DFT results

According to r2SCAN+rVV10, PbFCl-type calcium hydride chloride (space group P4/nmm, No. 129) has a largest acousto-optic figure of merit for longitudinal sound of 7.23 10⁻¹⁵ s³/kg, a largest Brillouin figure n⁷p²/ρv of 172 10⁻⁹ m² s/kg, a change of the mean refractive index with pressure of 10.43 10⁻³ per GPa and a largest stress-optic coefficient of 3.48 per TPa.